First-principles data

When Sn4Ho3Li4 (#71) is calculated with r2SCAN meta-GGA, the volume of the conventional unit cell is 482.7 Å³ and the number of formula units Z is 2.
When Li7N2F (#166) is calculated with DFT (PBE), the volume of the conventional unit cell (hexagonal axes) is 315.9 Å³, the number of atoms in the cell is 30 and the volume per atom is 10.53 Å³.
When Ta2CaCs2O7 (#139) is calculated with r2SCAN meta-GGA, the volume of the conventional unit cell (24 atoms) is 385.0 Å³.
When Ni4GeSi3 (#11) is calculated with DFT (PBEsol), the volume of the conventional unit cell is 194.3 Å³, the number of formula units Z is 2 and the volume per atom is 12.14 Å³.
We ran DFT (PBE) on ScInN2 (P-6m2) and found that its volume of the conventional unit cell is 57.31 Å³, its number of formula units Z is 1 and its volume per atom is 14.33 Å³.
When D022 Al3Nb is calculated with r2SCAN meta-GGA, the volume of the conventional unit cell is 126.1 Å³ and the number of atoms in the cell is 8.
We ran rVV10 on SnV2TiS8 (#10) and found that its volume of the conventional unit cell is 238.6 Å³, its number of formula units Z is 1 and its volume per atom is 19.89 Å³.
We ran DFT (PBEsol) on TiTaRu2Al4 (P4mm) and found that its volume of the conventional unit cell (8 atoms) is 124.3 Å³.
We ran r2SCAN+rVV10 on WZrTe4 (#10) and found that its volume of the conventional unit cell (6 atoms) is 166.0 Å³.
When PdHfAs (#189) is calculated with r2SCAN meta-GGA, the volume of the conventional unit cell is 152.3 Å³ and the number of formula units Z is 3.
We ran r2SCAN meta-GGA on RuMn3 (#63) and found that its volume of the conventional unit cell (Z = 4) is 222.1 Å³ and its volume per atom is 13.88 Å³.
When ordered ZnS0.5Se0.5 (#115) is calculated with revPBE+D3(BJ), the volume of the conventional unit cell is 82.81 Å³ and the number of atoms in the cell is 4.